Simulation summary

CuAg7 (space group No. 123) by r²SCAN+rVV10 → net magnetic moment 0.00 μB/formula unit
SrSbO2Br (space group Cmcm) by DFT-HSE06 → magnetic moment per formula unit 0.00 μB